Simulation summary

YMnRuGe2 in I-4m2 was studied in r²SCAN (remark: metallic, and in good metals electrons carry most of the heat), where its Pugh ratio (K/G) equals 1.83, its speed of longitudinal sound waves equals 5.40 km/s, its shear wave velocity equals 3.04 km/s, its average acoustic velocity equals 3.38 km/s, its T_Debye equals 388 K and its amorphous limit of the lattice thermal conductivity equals 0.95 W/(m K).
LiGe2N3 in Cmc21 was studied in r²SCAN, where its orientationally averaged static dielectric constant ε(0) equals 9.0, its mean energy ⟨ħω⟩ of the polar phonon modes equals 91 meV and its mean phonon frequency equals 57 meV.
Within r2SCAN+rVV10, KPbAs in P63mc is found to have an in-plane (ab) hole effective mass of 0.66 m_e and a m*_h,∥c of 0.27 m_e.
Within r2SCAN with HSE06 band edges, Sb_Sn in Ba2TiSnO6 in Fm-3m is found to have a no. of unpaired electrons for defect charge +1 of 0.00 and a no. of unpaired electrons for defect charge 0 of 1.
CaAg4ZnIn2 in R-3m was studied in r²SCAN, where its calcium 3d density of states at the Fermi energy per eV per calcium atom equals 0.47, its silver 4d density of states at the Fermi energy per eV per silver atom equals 0.048, its zinc 3d density of states at the Fermi energy per eV per zinc atom equals 0.005, its indium 5s density of states at the Fermi energy per eV per indium atom equals 0.063 and its indium 5p density of states at the Fermi energy per eV per indium atom equals 0.58.
The (F_i–Sn_In) defect complex in InGaZnO4 in P2/m (an ordered alloy) was studied in PBE0 (remark: Sn_In–F_i(+2) can rearrange into a lower defect; Sn_In–F_i(+1) is lower with its parts further apart; the host may rearrange around Sn_In–F_i(+1); Sn_In–F_i can rearrange into a lower defect), where its trap level E_t − E_v (2+/+) equals 0.43 eV.
InS in I4/mmm was studied in GW (G0W0 from r2SCAN), where its theoretical minimum direct energy gap equals 1.66 eV, its quasiparticle residue at the top of the valence band equals 0.78, its quasiparticle weight at the conduction band minimum equals 0.78, its bandgap calculated with spin–orbit coupling (SOC) equals 0.71 eV and its theoretical minimum direct band gap with spin-orbit coupling equals 1.66 eV. Experimentally, InS (orthorhombic, Pnnm) has a band gap of 1.9 eV. Experimentally, InS (β, orthorhombic) has a smallest direct gap of 2.58 eV.
Within r²SCAN, Sc2NbO5 in Pmmn is found to have a density ρ of 4.88 g/cc, a formation energy with respect to competing phases of 210 meV per atom and a cohesive energy E_c of 6.86 eV per atom.
Within r²SCAN, the 119Sn Mössbauer parameters of SrRhInSn in R3m is found to have a δ_IS (Sn, rel. to CaSnO3 or SnO2) of 1.88 mm/s, an electric quadrupole splitting at the tin nucleus of -0.58 mm/s, a V_zz(Sn) of 6.94 ×10²¹ V/m² and a η of the EFG at Sn of 0.00.
ZnWO4 in P2/c (-1.2% uniaxial strain along [001]) was studied in r²SCAN, where its lowest optical phonon frequency at Γ (imaginary shown as negative) equals 87.41 cm^-1, its mean electronic dielectric constant ε_∞ equals 4.880 and its long-wavelength refractive index n_∞ averaged over polarisation directions equals 2.209. In the lab, unstrained ZnWO4 (P2/c) shows a refractive index of 2.2.
Pb2MnNSb in P4/mmm was studied in HSE (remark: not the ground state; doubtful: it includes the strain energy of another functional's geometry), where its enthalpy of formation equals 0.2 eV per atom.
N-type conduction in In2S in P31m was studied in r2SCAN+SOC (remark: The undoped crystal's own electrons and holes change the coefficient by 10 μV/K or more up to 10²⁰ per cm³ at 300 K, up to 10²⁰ at 600 K and up to 10²¹ at 900 K, and the second set's often at heavier doping and lower temperature too. Those values, of which some even have their sign reversed, hang on the overlap, and on giving electrons and holes the same relaxation time. r2SCAN can close a real gap. HSE06 gives these bands no gap), where its (PF/τ)_max (300 K) equals 11 ×10¹⁰ W/(m K² s), its (PF/τ)_max (600 K) equals 30 ×10¹⁰ W/(m K² s) and its (PF/τ)_max (900 K) equals 38 ×10¹⁰ W/(m K² s).
SnRuSbO6 in P42nm was studied in r²SCAN, where its net magnetic moment μ equals 0.0 μ_B/atom.
RbSnClF2 in Cm was studied in r2SCAN+rVV10, where its V_zz(Rb) equals 3.74 ×10²¹ V/m², its η of the EFG at Rb equals 0.26, its abs(C_Q) for Rb equals 12.1 MHz, its highest zero-field quadrupole resonance frequency of the Rb nuclei equals 6.10 MHz, its V_zz(Sn) equals -21.8 ×10²¹ V/m² and its η of the EFG at Sn equals 0.30.
Within HSE, ordered Hf2Se0.5S0.5 in P-6m2 (remark: doubtful: it includes the strain energy of another functional's geometry) is found to have an enthalpy of formation of -1.1 eV per atom.
V_F in rhombohedral LaOF was studied in r2SCAN with HSE06 band edges, where its zero-phonon line for hole capture in charge state 0 equals 4.28 eV.
Within r2SCAN+rVV10, ScB2(0001) on top of Mg(0001) is found to have a work of separation W_sep of 4.46 J/m2, a shortest interatomic distance across the interface of 2.45 Å and a Φ(film) − Φ(substrate) of 1.84 eV.
YRhAl in P-62m was studied in r²SCAN, where its spectral position of the reflectivity minimum equals 540 nm and its reflectivity at the bottom of the spectral dip equals 45 %.
Within r2SCAN-L, Sc3NbO in Pm-3m is found to have a density of states N(E) averaged over approximately E_F ± 0.4 eV of 1.086 states/eV per atom.
Within r²SCAN, Al4NPAs2 in Pm (on the lattice of Ga4NPAs2) is found to have a lowest optical phonon frequency at Γ (imaginary shown as negative) of 92.88 cm^-1.
A vanadium substitutional on Si in a-O66.67Si33.33 (mean over sites) was studied in HSE (remark: this method missed its lab check; a learned potential made the glass; HSE06 spreads holes too much in silica), where its ε_vert(-1→0) − E_VBM equals 3.51 eV, its E_CBM − ε_vert(-1→0) equals 3.99 eV, its ε_vert(-2→-1) − E_VBM equals 6.24 eV and its E_CBM − ε_vert(-2→-1) equals 1.25 eV.
Within PBEsol+DMFT, FeIr4Ni4 in I4/mmm (on the lattice of FeCo4Ni4) is found to have a maximum long-time d-shell magnetic moment in the paramagnetic phase of 1.401 μB and a largest instantaneous d-shell moment m_inst of 2.082 μB.
Within r²SCAN, TiAuZnGa in Pmmm is found to have an Au–Zn nearest-neighbor distance of 2.76 Å and a Ti–Ga nearest-neighbor distance of 2.76 Å.
Within r2SCAN with hybrid band edges, the GaN–amorphous Si3N4 interface (remark: a learned potential made the glass) is found to have a valence band offset (VBO, barrier for holes) of -0.0870 eV. In the lab, the interface of GaN with Si3N4 shows a valence band offset of 0.4 eV (Si3N4's edge is the higher, (0001) face, type II alignment, on GaN (0001), photoemission).
Within HSE, Er2HfS5 in Pnma is found to have an atomic volume of 20 Å3/atom.
V_Si in CaMg3SiN4 in I41/a was studied in HSE, where its trap level E_t − E_v (4+/3+) equals 0.60 eV, its trap depth E_c − E_t (4+/3+) equals 3.11 eV, its trap level E_t − E_v (3+/2+) equals 0.98 eV, its trap depth E_c − E_t (3+/2+) equals 2.72 eV, its trap level E_t − E_v (2+/+) equals 1.39 eV and its trap depth E_c − E_t (2+/+) equals 2.32 eV.
Within evGW0@PBEsol, BaVSbO6 in P312 is found to have a theoretical direct band gap of 3.966 eV.
Si_Al in CaAl2SiO6 in Cc (site 4a at 0.3 0.4 0.97, in the growth that favours it most) was studied in r2SCAN with HSE06 band edges, where its formation energy (E_F = E_g/2) equals -1.35 eV.
Within r²SCAN, Y3Fe2Ni4 in C2/m is found to have a DOS(E_F) of 0.66 per eV per atom.
Within r²SCAN, HfNi5Si in P4/mmm is found to have a hafnium 5d density of states at the Fermi energy per eV per hafnium atom of 0.087, a nickel 3d density of states at the Fermi energy per eV per nickel atom of 0.19 and a silicon 3p density of states at the Fermi energy per eV per silicon atom of 0.27.
Cu3Ni in P63/mmc (on the lattice of Cu3Al) was studied in HISS+SOC, where its density of states N(E) averaged over approximately E_F ± 0.2 eV equals 0.268 states/eV per atom.
Hf3SnN2 in P63/mmc was studied in r2SCAN+SOC, where its density of states N(E) averaged over approximately E_F ± 0.4 eV equals 0.269 states/eV per atom.